Simulation summary

| crystal | space group | method | remark | total magnetic moment [μB/formula unit] |
|---|---|---|---|---|
| Ca2CuH5 | I4mm | r2SCAN | - | 0.00 |
| Tm3GaO6 | Cmc21 | r2SCAN | 4f moments left out | 0.00 |